crystal & symmetry & case & functional & result \\
\hline
ordered CuGa0.5Al0.5Te2 & I-42m, No. 121 & - & r2SCAN meta-GGA & wavenumber of the lowest-lying optical phonon at the Brillouin zone centre (negative if imaginary) 59.95 cm-1; κl,avg (300 K) 12.10 W m-1 K-1; κL (⊥ c, 300 K) 12.93 W m-1 K-1; lattice thermal conductivity parallel to c (300 K) 10.44 W m-1 K-1; directionally averaged lattice thermal conductivity at room temperature without isotope scattering 12.42 W m-1 K-1 \\
MgTe (magnesium telluride) & R-3m, No. 166 & +1% uniaxial strain along [11-20] & r2SCAN+D3(BJ) & wavenumber of the lowest-lying optical phonon at the Brillouin zone centre (negative if imaginary) 63.13 cm-1 \\
MgY3N & Pm-3m & +3% biaxial strain in the (001) plane & DFT (PBEsol) & wavenumber of the lowest-lying optical phonon at the Brillouin zone centre (negative if imaginary) 116.7 cm-1 \\
Ag2MgSiSe4 & I-4, No. 82 & on the lattice of MgAg2SiS4 & DFT (PBEsol) & wavenumber of the lowest-lying optical phonon at the Brillouin zone centre (negative if imaginary) -53.01 cm-1; mean electronic dielectric constant ε∞ 7.598; orientationally averaged refractive index in the long-wavelength limit 2.756; ne − no -0.081 \\